First-principles data

Within r2SCAN+rVV10 with HSE06 band edges, the AlAs(100)/Bi2O2S(110) heterojunction is found to have a valence band step from Bi2O2S to AlAs of 1.31 eV and a conduction band step from Bi2O2S to AlAs of 1.95 eV.
the Sr2B2O5(100)/CaZnF4(101) heterojunction was studied in r2SCAN+rVV10 with HSE06 band edges, where its valence band step from CaZnF4 to Sr2B2O5 equals 2.63 eV and its conduction band step from CaZnF4 to Sr2B2O5 equals 0.97 eV.
Within r2SCAN+rVV10 with HSE06 band edges, the AlGaN2(010) [wurtzite (10-10)]/Zn2SnO4(101) [spinel (111)] heterojunction is found to have a valence band step from Zn2SnO4 to AlGaN2 of 0.813 eV and a conduction band step from Zn2SnO4 to AlGaN2 of 2.39 eV.
Within r2SCAN+rVV10 with HSE06 band edges, the P(010)/CaO(100) heterojunction is found to have a valence band step from CaO to P of 1.01 eV and a conduction band step from CaO to P of -3.91 eV.
Within HSE06 hybrid DFT, the AlSb(110)/InGaSb2(100) [zincblende (110)] heterojunction, lattice match 3 (remark: this method missed its lab check) is found to have a valence band step from InGaSb2 to AlSb of -0.55 eV and a conduction band step from InGaSb2 to AlSb of 0.89 eV.
Within r2SCAN+rVV10 with HSE06 band edges, the TmNiSb(100)/CuScS2(11-20) heterojunction (remark: 4f levels left out) is found to have a valence band step from CuScS2 to TmNiSb of 1.16 eV and a conduction band step from CuScS2 to TmNiSb of -0.301 eV.
Within r2SCAN+rVV10 with HSE06 band edges, the BaO(100)/LaN(100) heterojunction is found to have a valence band step from LaN to BaO of -1.97 eV and a conduction band step from LaN to BaO of 0.615 eV.
the AlGa3N4(010) [wurtzite (11-20)]/InGa3N4(010) [wurtzite (11-20)] heterojunction was studied in r2SCAN+rVV10 with HSE06 band edges, where its valence band step from InGa3N4 to AlGa3N4 equals -0.49 eV and its conduction band step from InGa3N4 to AlGa3N4 equals 1.06 eV.
the CuBSe2(101)/Ba3GeO(010) heterojunction was studied in r2SCAN+rVV10 with HSE06 band edges, where its valence band step from Ba3GeO to CuBSe2 equals -1.27 eV and its conduction band step from Ba3GeO to CuBSe2 equals 0.492 eV.
Within r2SCAN+rVV10 with HSE06 band edges, the La2Hf2O7(110)/BaTe3(100) heterojunction is found to have a valence band step from BaTe3 to La2Hf2O7 of -2.46 eV and a conduction band step from BaTe3 to La2Hf2O7 of 2.06 eV.
Within r2SCAN+rVV10 with HSE06 band edges, P-6m2 GaSe(0001) on I-42d ZnSiAs2(110) is found to have a valence band step from ZnSiAs2 to GaSe of -0.11 eV and a conduction band step from ZnSiAs2 to GaSe of -0.02 eV.
the GdScO3(110)/CaPdF6(01-12) heterojunction was studied in r2SCAN+rVV10 with HSE06 band edges (remark: 4f levels left out), where its valence band step from CaPdF6 to GdScO3 equals 2.91 eV and its conduction band step from CaPdF6 to GdScO3 equals 4.76 eV.
Within r2SCAN+rVV10 with HSE06 band edges, the BaNiO3(10-10)/BiGaO3(010) heterojunction is found to have a valence band step from BiGaO3 to BaNiO3 of -0.67 eV and a conduction band step from BiGaO3 to BaNiO3 of -0.42 eV.
the tetragonal PbTiO3(210)/KLaS2(10-14) heterojunction was studied in r2SCAN+rVV10 with HSE06 band edges, where its valence band step from KLaS2 to PbTiO3 equals -0.239 eV and its conduction band step from KLaS2 to PbTiO3 equals -0.827 eV.
the ThOS(001)/PrOI(001) heterojunction was studied in r2SCAN+rVV10 with HSE06 band edges (remark: 4f levels left out), where its valence band step from PrOI to ThOS equals 0.67 eV and its conduction band step from PrOI to ThOS equals -1.80 eV.
the CdZnTe2(100) [zincblende (110)]/ZnSe(110) heterojunction was studied in r2SCAN+rVV10 with HSE06 band edges, where its valence band step from ZnSe to CdZnTe2 equals 0.636 eV and its conduction band step from ZnSe to CdZnTe2 equals -0.176 eV.